Simulation summary

compound, space group, case, functional, remark, result
Mg2Ge3O8, "C2/m, No. 12", Fe on the Mg site, r²SCAN with HSE06 band edges, -, (+1/+2) double donor level below the conduction band 4.57 eV; (0/+1) donor level above the valence band 3.23 eV; (0/+1) donor level below the conduction band 2.09 eV
Si2(CN2)N2, "Aea2, No. 41", Ta interstitial defect, r²SCAN with HSE06 band edges, further charges may be stable, (+3/+4) transition level below the conduction band 5.77 eV; (+2/+3) triple donor level above the valence band 0.48 eV; (+2/+3) triple donor level below the conduction band 5.29 eV; (+1/+2) double donor level above the valence band 1.41 eV; (+1/+2) double donor level below the conduction band 4.37 eV